r²SCAN run on Ba5Mg4In4 [I4/m] finished: magnitude of the In quadrupole coupling constant = 104 MHz, highest In NQR frequency = 17.4 MHz
r2SCAN+U+rVV10 run on trigonal Cs1 I8 Mn2 Sr1 [#147] finished: magnitude of the Sr quadrupole coupling constant = 12.9 MHz, highest Sr NQR frequency = 2.15 MHz, principal EFG component Vzz at the Mn site = -0.83 ×10²¹ V/m², Mn quadrupolar asymmetry parameter ηQ = 0.00, magnitude of the Mn quadrupole coupling constant = 6.65 MHz, highest Mn NQR frequency = 2.00 MHz
r²SCAN run on euclase (BeAlSiO₄(OH)) finished: magnitude of the Al quadrupole coupling constant = 4.38 MHz, highest Al NQR frequency = 1.23 MHz, principal EFG component Vzz at the H site = 4.18 ×10²¹ V/m², H quadrupolar asymmetry parameter ηQ = 0.07, magnitude of the H quadrupole coupling constant = 0.289 MHz, highest H NQR frequency = 0.221 MHz
r²SCAN run on tetragonal Mg1 Ni3 Sn4 Sr2 [#115] finished: magnitude of the Mg quadrupole coupling constant = 1.27 MHz, highest Mg NQR frequency = 0.380 MHz
r²SCAN run on Sc8RuZn2 [C2/m] finished: magnitude of the Zn quadrupole coupling constant = 11.6 MHz, highest Zn NQR frequency = 3.38 MHz
r²SCAN run on orthorhombic Co11 Ti1 Zr1 [#44] finished: magnitude of the Ti quadrupole coupling constant = 15.1 MHz, highest Ti NQR frequency = 3.14 MHz
r²SCAN run on orthorhombic In1 Mn1 Se3 Zr1 [#63] finished: magnitude of the In quadrupole coupling constant = 38.3 MHz, highest In NQR frequency = 5.96 MHz, principal EFG component Vzz at the Zr site = 1.42 ×10²¹ V/m², Zr quadrupolar asymmetry parameter ηQ = 0.16, magnitude of the Zr quadrupole coupling constant = 6.04 MHz, highest Zr NQR frequency = 1.80 MHz
r²SCAN run on monoclinic Bi1 Ca1 Na1 O3 [#15] finished: magnitude of the Ca quadrupole coupling constant = 1.95 MHz, highest Ca NQR frequency = 0.413 MHz, principal EFG component Vzz at the Bi site = -6.99 ×10²¹ V/m², Bi quadrupolar asymmetry parameter ηQ = 0.06, magnitude of the Bi quadrupole coupling constant = 71.3 MHz, highest Bi NQR frequency = 11.9 MHz
r2SCAN+rVV10 run on monoclinic Ba2 Bi2 In2 P1 [#12] finished: magnitude of the In quadrupole coupling constant = 84.5 MHz, highest In NQR frequency = 14.0 MHz, principal EFG component Vzz at the Bi site = -82.9 ×10²¹ V/m², Bi quadrupolar asymmetry parameter ηQ = 0.17, magnitude of the Bi quadrupole coupling constant = 845 MHz, highest Bi NQR frequency = 141 MHz
r2SCAN+rVV10 run on monoclinic C₁₄H₂₀ClN [#4] finished: magnitude of the Cl quadrupole coupling constant = 5.87 MHz, highest Cl NQR frequency = 2.97 MHz
r²SCAN run on hexagonal Cr1 Nb1 P1 [#189] finished: magnitude of the Cr quadrupole coupling constant = 2.85 MHz, highest Cr NQR frequency = 1.45 MHz
r2SCAN+rVV10 run on BaCaSe2 [P63/mmc] finished: magnitude of the Ca quadrupole coupling constant = 0.427 MHz, highest Ca NQR frequency = 0.092 MHz, principal EFG component Vzz at the Se site = -0.93 ×10²¹ V/m², Se quadrupolar asymmetry parameter ηQ = 0.00
r²SCAN run on monoclinic Hf2 N4 Sc1 Ti1 [#10] finished: magnitude of the Ti quadrupole coupling constant = 2.66 MHz, highest Ti NQR frequency = 0.557 MHz
r²SCAN run on orthorhombic Ga1 H1 Zr1 [#62] finished: magnitude of the Ga quadrupole coupling constant = 8.85 MHz, highest Ga NQR frequency = 4.77 MHz, principal EFG component Vzz at the H site = -0.32 ×10²¹ V/m², H quadrupolar asymmetry parameter ηQ = 0.05, magnitude of the H quadrupole coupling constant = 0.022 MHz, highest H NQR frequency = 0.017 MHz
r²SCAN run on tetragonal Al1 Pd1 Sc2 [#123] finished: magnitude of the Pd quadrupole coupling constant = 59.9 MHz, highest Pd NQR frequency = 18.0 MHz, principal EFG component Vzz at the Al site = -0.13 ×10²¹ V/m², Al quadrupolar asymmetry parameter ηQ = 0.00, magnitude of the Al quadrupole coupling constant = 0.450 MHz, highest Al NQR frequency = 0.135 MHz
r2SCAN+rVV10 run on Cs2RbBiCl6 [P21/c] finished: magnitude of the Rb quadrupole coupling constant = 4.63 MHz, highest Rb NQR frequency = 2.40 MHz, principal EFG component Vzz at the Bi site = 1.88 ×10²¹ V/m², Bi quadrupolar asymmetry parameter ηQ = 0.83, magnitude of the Bi quadrupole coupling constant = 19.2 MHz, highest Bi NQR frequency = 3.01 MHz